DFT results

We ran r²SCAN + spin-orbit coupling on electrons in La3MgAlS7 [P63] and found that its maximum power factor divided by relaxation time at 300 K is 5.9 ×10¹⁰ W/(m K² s), its maximum power factor divided by relaxation time at 600 K is 9.6 ×10¹⁰ W/(m K² s) and its maximum power factor divided by relaxation time at 900 K is 11 ×10¹⁰ W/(m K² s).
We ran HSE06 on ScInZr2N4 [Cmmm] and found that its DOS within ~0.2 eV of EF is 0.201 states/eV per atom.
We ran PET-MAD-S 1.6 (machine-learned potential) on SrPbP [P4/nmm] (at p = 4.5 GPa) and found that its lowest zone-centre optic mode frequency (negative when imaginary) is 27.60 cm⁻¹.
We ran HSE06 + spin-orbit coupling on positive charge carriers (holes) in cesium tetrafluoroaurate [Immm] and found that its 900 K Seebeck coefficient when doped to 1e+18 carriers per cubic centimeter is 763 uV/K, its 900 K Seebeck coefficient when doped to 1e+19 carriers per cubic centimeter is 564 uV/K, its 900 K Seebeck coefficient when doped to 1e+20 carriers per cubic centimeter is 366 uV/K and its 900 K Seebeck coefficient when doped to 1e+21 carriers per cubic centimeter is 166 uV/K.
We ran r²SCAN+rVV10 on a film of Si2CN4(100) (Aea2) on TiAl(101) (P4/mmm) (remark: this method missed its lab check) and found that its out-of-plane static dielectric constant of the film is 5.12.
When CsCuRhF6 [Imma] is calculated with r²SCAN+U, the theoretical band gap is 1.48 eV.
When Ag2Zr(SeO3)2F2 [Cmce] is calculated with r²SCAN, the VB1–VB2 splitting is 0.08 eV.
When LaPtSn3 [Cmmm] is calculated with r²SCAN, the enthalpy of formation is -0.75 eV atom⁻¹.
We ran r²SCAN on Rh2CrGe [I4/mmm] and found that its imaginary part of the interband dielectric function at 0.5 eV is 25, its imaginary part of the interband dielectric function at 0.75 eV is 13, its imaginary part of the interband dielectric function at 1 eV is 14, its imaginary part of the interband dielectric function at 1.25 eV is 34, its imaginary part of the interband dielectric function at 1.5 eV is 40 and its imaginary part of the interband dielectric function at 2 eV is 38.
We ran r²SCAN on RhCuAl2 [P4/mmm] (remark: doubtful: it includes the strain energy of another functional's geometry) and found that its enthalpy of formation is -0.70 eV atom⁻¹.
When Zr3Co2Pd [P4/mmm] is calculated with r²SCAN, the first-neighbor distance r(Zr–Co) is 2.78 angstrom and the first-neighbor distance r(Zr–Pd) is 2.89 angstrom.
When Fr4HgSb2 [R-3m] is calculated with r²SCAN+rVV10, the Sb-site Vzz is 23.5 ×10²¹ V/m², the ηQ(Sb) is 0.00, the absolute value of the nuclear quadrupole coupling constant of antimony is 308 MHz and the highest NQR transition frequency for Sb is 92.4 MHz.
When a Zn_{Ni} center in trinickel silicide [Pm-3m] (1 in every 24 substituted) is calculated with optB86b-vdW, the DOS within ~0.4 eV of EF is 0.471 states/eV per atom.
When Au4TeSe [P4mm] is calculated with r²SCAN+rVV10 (remark: doubtful: it includes the strain energy of another functional's geometry), the enthalpy of formation is 0.02 eV atom⁻¹.
We ran HISS on the (1 1 0) surface plane of Ba5AuAg4 [P4/mmm] (t_film = 8.5 Å) and found that its work function φ is 2.42 eV.
We ran r²SCAN+rVV10 shifted to the HSE06 gap on Rb2Mg3GeP4 [C222] and found that its n(0) is 2.53, its high-frequency dielectric constant is 6.40, its refractive index n (λ = 589 nm) is 2.93, its zero-frequency electronic birefringence Δn(0) is 0.137, its Δn(589 nm) is 0.146 and its threshold energy for direct absorption of 1 per micrometer is 2.09 eV.